First-principles data

orthorhombic As4Ga3In (space group Amm2, #38) by GFN1-xTB (tight binding) -> cell volume (16 atoms) 389.4 Å³